{"formula": "Fm-3m Cu(100) on P4/nmm WO3(001)", "xc": "r²SCAN+rVV10", "remark": "this method failed a lab check: work of separation", "separation work [J m-2]": 0.972}